First-principles data

r2SCAN+D3(BJ)-ATM gives Zr₂Zn₃ (P4/mbm, tetragonal) a cell volume V (Z = 2) of 175.7 Å³ and a volume per atom of 17.57 Å³. DFT-r2SCAN gives TaRhTe₂ (P3m1, trigonal) a cell volume V (Z = 1) of 107.2 Å³. r2SCAN+rVV10 gives Mo₂SeTe₃ (P3m1, trigonal) a cell volume V of 145.9 Å³ and a number of formula units Z of 1. DFT-r2SCAN gives TiMnIrGe (F-43m, cubic) a cell volume V of 212.6 Å³ and a number of atoms in the cell of 16. DFT-PBEsol predicts that SnGeO₄ (Pmn2₁, orthorhombic) has a cell volume V (12 atoms) of 129.5 Å³. DFT-PBEsol predicts that MnPd₈ (I4/mmm, tetragonal) has a cell volume V (Z = 2) of 259.8 Å³ and a volume per atom of 14.44 Å³. AM05 gives MgCd₂Te₃ (P6₃mc, hexagonal) a cell volume V (12 atoms) of 419.4 Å³. r2SCAN+D3(BJ)-ATM predicts that NaLuBi₂O₆ (R3, rhombohedral) has a cell volume V (hexagonal axes, Z = 3) of 436.0 Å³. DFT-HSE06 predicts that Pt3Ni2Al (Cmmm) (remark: doubtful) has a cell volume V of 329.8 Å³, a number of formula units Z of 4 and a volume per atom of 13.74 Å³. PET-MAD-S 1.6 (machine-learned potential) gives AuAg (Pm-3m, cubic) a cell volume V of 35.67 Å³ and a number of formula units Z of 1. DFT-r2SCAN gives PN₂H (P2₁2₁2₁, orthorhombic) a cell volume V (Z = 4) of 154.9 Å³. DFT-PBEsol predicts that galena (PbS) has a cell volume V of 205.6 Å³, a number of formula units Z of 4 and a volume per atom of 25.70 Å³. PET-MAD-S 1.6 (machine-learned potential) predicts that Li₂F (P-3m1, trigonal) has a cell volume V (3 atoms) of 35.06 Å³. DFT-r2SCAN gives Re₃B₄C (P6₃/mmc, hexagonal) a cell volume V of 148.3 Å³ and a number of formula units Z of 2. DFT-r2SCAN predicts that PbYBiSe₄ (P2/m, monoclinic) has a cell volume V (Z = 1) of 213.8 Å³. DFT-PBEsol gives InAlO₃ (C2/m, monoclinic) a cell volume V (Z = 4) of 236.8 Å³.